DFT results

Within r2SCAN, Sr3Ag2Ga4 (C2/m) is found to have a ΔE_hull of 52 meV/atom, a cohesive energy Ec of 2.94 eV atom⁻¹, an electronic density of states at the Fermi level N(EF) of 0.46 per eV per atom, a bare Sommerfeld coefficient of 9.72 mJ/(mol K²) and a density of 5.50 g/cm3.
Within PBEsol+DMFT, OsRhPtNi (Pmmm) (with the lattice vectors of FeRhPtNi) is found to have a γel of 14.996 mJ/(mol K²).
YTiIrZn (F-43m) was studied in PBEsol+DMFT, where its γel equals 9.404 mJ/(mol K²).
Within PBEsol+DMFT, a (010) slab of NbSn (Cmcm) (10.2-Å-thick slab) is found to have a γel of 4.596 mJ/(mol K²).
Within r2SCAN, Hf3GeN2 (P63/mmc) is found to have a ΔE_hull of 97 meV/atom, a cohesive energy Ec of 6.84 eV atom⁻¹, an electronic density of states at the Fermi level N(EF) of 0.28 per eV per atom, a bare Sommerfeld coefficient of 3.90 mJ/(mol K²), a density of 12.66 g/cm3 and an energy of formation including the spin-orbit interaction of -1.409 eV atom⁻¹.
Within r2SCAN, Ba3Zn3Bi (P63/m) is found to have a ΔE_hull of 86 meV/atom, a cohesive energy Ec of 2.32 eV atom⁻¹, an electronic density of states at the Fermi level N(EF) of 0.44 per eV per atom, a bare Sommerfeld coefficient of 7.28 mJ/(mol K²), a density of 5.55 g/cm3 and an energy of formation including the spin-orbit interaction of -0.491 eV atom⁻¹.
Within r2SCAN, YMg5In6 (Immm) is found to have a ΔE_hull of 29 meV/atom, a cohesive energy Ec of 2.49 eV atom⁻¹, an electronic density of states at the Fermi level N(EF) of 0.39 per eV per atom, a bare Sommerfeld coefficient of 11.2 mJ/(mol K²) and a density of 5.35 g/cm3.
Within PET-OMAD-S (machine-learned potential), ordered Ge0.75Si0.25O2 (Cmmm) is found to have a wavenumber of the lowest-lying optical phonon at the Brillouin zone centre (negative if imaginary) of 136.8 cm^-1, an average linear thermal expansion coefficient at 300 K of 5.569 ppm/°C, a mean Gruneisen parameter ⟨γ⟩ (300 K) of 1.254, a Cp at 300 K of 50.28 J/(mol K) and an entropy at 298.15 K of 37.98 J/(mol K).
Within PBEsol+DMFT, VP2 (C2/m) (+1.6% axial strain along [001] at fixed cross-section) is found to have a γel of 1.095 mJ/(mol K²).
half-Heusler LuNiSb (F-43m) was studied in r2SCAN, where its phonon contribution to the entropy (T = 50 K) equals 10.5 J/(mol K), its phonon contribution to the entropy (T = 100 K) equals 37.5 J/(mol K), its phonon contribution to the entropy (T = 200 K) equals 80.1 J/(mol K), its phonon contribution to the entropy (T = 298 K) equals 108.0 J/(mol K), its phonon contribution to the entropy (T = 600 K) equals 159.0 J/(mol K) and its phonon contribution to the entropy (T = 1000 K) equals 197.1 J/(mol K).
Within PBEsol+DMFT, ordered BaFeRhAs1.5P0.5 (C2) (pressurized to 4.5 GPa) is found to have a γel of 8.095 mJ/(mol K²).
YNi4Pt8 (I4/mmm) was studied in r2SCAN, where its ΔE_hull equals 53 meV/atom, its cohesive energy Ec equals 5.61 eV atom⁻¹, its electronic density of states at the Fermi level N(EF) equals 0.91 per eV per atom, its bare Sommerfeld coefficient equals 27.8 mJ/(mol K²), its density equals 16.15 g/cm3 and its energy of formation including the spin-orbit interaction equals -0.347 eV atom⁻¹.
Within r2SCAN, La3Ga5HfO14 (P321) is found to have a CV at 50 K of 87 J/(mol K), a CV at 100 K of 207 J/(mol K), a CV at 200 K of 361 J/(mol K), a CV at 298 K of 444 J/(mol K), a CV at 600 K of 534 J/(mol K) and a CV at 1000 K of 559 J/(mol K).
Within r2SCAN, Y2Pt3AlGe4 (P-4m2) is found to have a ΔE_hull of 79 meV/atom, a cohesive energy Ec of 5.33 eV atom⁻¹, an electronic density of states at the Fermi level N(EF) of 0.20 per eV per atom, a bare Sommerfeld coefficient of 4.8 mJ/(mol K²), a density of 9.81 g/cm3 and an energy of formation including the spin-orbit interaction of -0.881 eV atom⁻¹.
Within PBEsol+DMFT, WAg2Ni (Pmmm) is found to have a γel of 9.916 mJ/(mol K²).
IrSnP (P21/c) was studied in r2SCAN, where its ΔE_hull equals 83 meV/atom, its cohesive energy Ec equals 5.07 eV atom⁻¹, its electronic density of states at the Fermi level N(EF) equals 0.29 per eV per atom, its bare Sommerfeld coefficient equals 2.07 mJ/(mol K²), its density equals 9.94 g/cm3 and its energy of formation including the spin-orbit interaction equals -0.469 eV atom⁻¹.
Ru2ZnAl3 (P4/mmm) was studied in PBEsol+DMFT, where its γel equals 3.708 mJ/(mol K²).
Within r2SCAN, Sc2ZrIn (P4/mmm) is found to have a ΔE_hull of 44 meV/atom, a cohesive energy Ec of 4.35 eV atom⁻¹, an electronic density of states at the Fermi level N(EF) of 0.68 per eV per atom, a bare Sommerfeld coefficient of 6.40 mJ/(mol K²) and a density of 5.34 g/cm3.
Fe3Al2Ge3 (P-1) was studied in r2SCAN, where its ΔE_hull equals 111 meV/atom, its cohesive energy Ec equals 4.14 eV atom⁻¹, its electronic density of states at the Fermi level N(EF) equals 0.08 per eV per atom, its bare Sommerfeld coefficient equals 1.60 mJ/(mol K²) and its density equals 6.78 g/cm3.
Within r2SCAN, harmonic, at constant volume, Nb3B2 (P4/mbm) (element: Nb) is found to have an isochoric heat capacity at 298 K from r2SCAN harmonic lattice dynamics of 97.5 J/(mol K).
Within r2SCAN, orthorhombic perovskite GdGaO3 is found to have a CV at 50 K of 15.0 J/(mol K), a CV at 100 K of 40.5 J/(mol K), a CV at 200 K of 79.5 J/(mol K), a CV at 298 K of 99.0 J/(mol K), a CV at 600 K of 117.0 J/(mol K) and a CV at 1000 K of 122.0 J/(mol K).
CsMnGa2(PO4)3·2H2O (C2/c) was studied in r2SCAN+U, where its phonon contribution to the entropy (T = 50 K) equals 38 J/(mol K), its phonon contribution to the entropy (T = 100 K) equals 118 J/(mol K), its phonon contribution to the entropy (T = 200 K) equals 280 J/(mol K), its phonon contribution to the entropy (T = 298 K) equals 418 J/(mol K), its phonon contribution to the entropy (T = 600 K) equals 732 J/(mol K) and its phonon contribution to the entropy (T = 1000 K) equals 1007 J/(mol K).
La6UO12 (R-3) was studied in r2SCAN, quasi-harmonic to first order, at constant pressure, with the electrons' part, if any, where its heat capacity at constant pressure at 300 K (r2SCAN) equals 408 J/(mol K).
Lu2GeO5 (Pnma) was studied in r2SCAN, where its CV at 50 K equals 24.8 J/(mol K), its CV at 100 K equals 64.0 J/(mol K), its CV at 200 K equals 121.6 J/(mol K), its CV at 298 K equals 152.8 J/(mol K), its CV at 600 K equals 184.8 J/(mol K) and its CV at 1000 K equals 193.6 J/(mol K).